Calculated properties

compound	symmetry	system	theory	theoretical energy band gap [eV]
Pb2GeTe3	C2/m	-	OFR2	0.58
C11H10O2	P21	-	HSE06	3.34
AgRb5O2Se	No. 123	constrained to the Rb5AgO2Te lattice	HSE06	2.35
Al4AuPd	-	slab model of the (101) surface, roughly 14 Å in thickness, a {111} face of the cubic parent, outermost aluminum substituted with indium	HISS	0.00